Crystal	Symmetry	Theory	Cell volume [Å³]	Number of formula units Z
SrFeGe	P2₁/m, monoclinic	r²SCAN	150.6	2